Simulation summary

Na4BaP2 (R-3m); AM05; cell volume (hexagonal axes, Z = 3): 532.3 Å³
BaCoGa$_6$ (No. 123); r²SCAN; cell volume (8 atoms): 155.4 Å³; volume per atom: 19.42 Å³
Hf4MoGa (P4/mcc); OFR2; cell volume (Z = 2): 233.9 Å³
PtTe$_2$ (No. 58); BEEF-vdW; cell volume (Z = 2): 162.3 Å³
Fe$_2$NbSn (No. 225); r²SCAN; cell volume (16 atoms): 238.9 Å³; volume per atom: 14.93 Å³
NaMoF$_6$ (No. 12); r2SCAN+U; cell volume (16 atoms): 265.4 Å³
ZnMoCl$_6$ (No. 148); GGA-PBEsol; cell volume (hexagonal axes): 512.6 Å³; number of atoms in the cell: 24
CsCuMnF$_5$ (No. 74); r2SCAN+U; cell volume (Z = 4): 524.5 Å³
WMo (No. 35); GGA-PBEsol; cell volume: 248.7 Å³; number of formula units Z: 8
Pd$_3$Au$_2$CuSn$_6$ (No. 164); PET-OMat-S (machine-learned potential); cell volume: 256.6 Å³; number of atoms in the cell: 12
RuN$_3$O$_3$Br (No. 186); rVV10; cell volume: 295.2 Å³; number of formula units Z: 2; volume per atom: 18.45 Å³
C40 WSi$_2$; DFT-LDA; cell volume (9 atoms): 118.7 Å³